First-principles data

Task: estimate the r2SCAN meta-GGA result for Er2Mn3Si5 (P4/mnc).
Answer: formation energy per atom -0.59 eV/atom

Q: What does HSE06 + SOC give for rhombohedral CdGaAsS (R3m)?
A: The undoped thermopower at 900 K with ∇T along a is -425 uV/K and the Seebeck coefficient along c at zero doping and T = 900 K is -726 uV/K.

Q: What does r2SCAN with HSE06 band edges give for F on O's site in RbDyO2 (R-3m) (in the growth that favours it most)?
A: The ΔHf (EF = E_VBM + Eg/2) is 0.01 eV.

Task: estimate the r2SCAN+rVV10 with HSE06 band edges result for interstitial hydrogen (H_i) in stannite Ag2CdGeSe4 (in the growth that favours it most).
Answer: charge-state +1 formation energy (EF at the VB maximum) 0.78 eV, charge-state 0 formation energy (EF at the VB maximum) 1.64 eV and charge-state -1 formation energy (EF at the VB maximum) 2.66 eV

Q: What does r2SCAN+rVV10 give for W3MoS8 (P-6m2) (at 300 K)?
A: The median MFP of heat-carrying phonons is 370 nm, the median velocity of the phonons responsible for heat conduction is 3.0 km s⁻¹ and the median lifetime of heat-carrying phonons is 81 ps.

Q: What does r2SCAN meta-GGA give for trigonal rhodium neptunium ruthenium oxide (RhNpRuO6) (P-31c)?
A: The energy separation to the next valence band of the same spin is 0.03 eV.

Q: What does HSE06 hybrid DFT give for Ba2YO4 (I4/mmm)?
A: The density of states N(E) averaged over approximately EF ± 0.2 eV is 0.860 states/eV per atom.

Q: What does r2SCAN meta-GGA give for rhombohedral Ni2PdPt2 intermetallic (R-3m)?
A: The calculated density is 14.82 g/cm3, the ΔE vs. competing phases is 41 meV per atom, the atomisation energy per atom is 5.02 eV/atom and the N(EF) is 0.42 per eV per atom.

Task: estimate the r2SCAN+U result for the (100) surface plane of monoclinic CsCrP2O7 (P21/c) (O termination above O).
Answer: atom-projected moment m of the Cr atoms closest to the surface 2.36 Bohr magnetons

Q: What does r2SCAN+rVV10 give for Nb2O5(100) on a Ta2O5(100) substrate?
A: The work of interfacial separation is 2.44 J m-2, the d_min (film–substrate) is 2.11 Å and the interface dipole potential step ΔV is -0.19 eV.

Q: What does r2SCAN with HSE06 band edges give for Cl on O's site in fergusonite LaNbO4 (C2/c) (site 8f at 0.24 0.47 0.18) (remark: further charges may be stable)?
A: The no-phonon line energy for hole trapping by the defect in charge state 0 is 3.82 eV, the lattice reorganization energy λ (h⁺ capture, initial q = 0) is 0.95 eV, the average phonon energy ⟨ħω⟩ for hole trapping at a defect of charge 0 is 71 meV, the lower limit on the Huang–Rhys factor for hole capture by a center of charge 0 is 13.3, the classical barrier height Eb for nonradiative h⁺ capture at q = 0 is 2.18 eV and the vertical emission energy for radiative hole capture by the 0 state is 2.87 eV.

Q: What does r2SCAN meta-GGA give for tetragonal rubidium thallium holmium fluoride (Rb2TlHoF6) (I4/m)?
A: The ΔE(VB1–VB2) is 1.84 eV.

Task: estimate the MACE-MPA-0 (machine-learned potential) result for tetragonal BSi2As (I-42d) (+1% biaxial strain in the (100) plane).
Answer: E_strain 1.197 meV per atom and average in-plane stress (σxx + σyy)/2 (tensile > 0) 1.178 GPa

Q: What does r2SCAN+rVV10 give for triclinic cesium mercury beryllium iodide (Cs2HgBe2I6) (P-1)?
A: The average partial charge on cesium by Bader partitioning is 0.83 e, the average partial charge on mercury by Bader partitioning is -0.04 e, the average partial charge on beryllium by Bader partitioning is 1.62 e and the average partial charge on iodine by Bader partitioning is -0.81 e.

Q: What does r2SCAN meta-GGA give for cubic BaIrGa3 intermetallic (Pm-3m)?
A: The cell volume per atom is 22.8 Å³/atom.

Q: What does DFT (PBEsol) give for tetragonal PdZn8 intermetallic (I4/mmm)?
A: The density of states N(E) averaged over approximately EF ± 0.4 eV is 0.265 states/eV per atom.

Task: estimate the r2SCAN meta-GGA result for tetragonal hafnium palladium antimonide (HfPd6Sb) (P4/mmm).
Answer: interband part of Im ε(ω) at a photon energy of 3 eV 18 and interband part of Im ε(ω) at a photon energy of 5 eV 8.8

Q: What does Meep, on r2SCAN give for hexagonal scandium iron silicide (Sc2Fe3Si) (P63/mmc)?
A: The wire grid polarizer contrast ratio at 365 nm is 28.2 dB and the wire-grid polarizer transmittance at 365 nm is 66 %.

Q: What does r2SCAN+rVV10 give for monoclinic SnSbAs2 (Cm)?
A: The elastic constant C44 is 53.1 GPa, the elastic constant C55 is 30.4 GPa, the elastic constant C66 is 4.5 GPa, the elastic constant C15 is -12.5 GPa, the elastic constant C25 is 25.2 GPa and the elastic constant C35 is 20.6 GPa.

Task: estimate the HSE06 hybrid DFT result for a substitutionally disordered alloy of In0.108Ga0.892P (F-43m).
Answer: calculated band gap with SOC 2.23 eV, calculated minimum direct energy gap 2.64 eV and calculated Eg bowing factor 0.08 eV

Task: estimate the r2SCAN+rVV10 result for Gd3BiO3(100) on a BaSnO3(100) substrate, coincidence cell 2.
Answer: work of interfacial separation 1.93 J m-2, d_min (film–substrate) 2.31 Å and interface dipole potential step ΔV -0.342 eV

Task: estimate the DFT (PBEsol) result for tetragonal terbium iridium germanide (TbIr2Ge2) (P4/nmm).
Answer: calculated energy band gap 0.00 eV

Q: What does r2SCAN+rVV10 give for monoclinic platinum tungsten selenide (PtWSe4) (Cm)?
A: The calculated density is 8.77 g/cm3, the ΔE vs. competing phases is 96 meV per atom and the atomisation energy per atom is 4.65 eV/atom.

Q: What does HSE06 hybrid DFT give for triclinic manganese sulfide (Mn3S4) (P-1)?
A: The calculated energy band gap is 0.46 eV.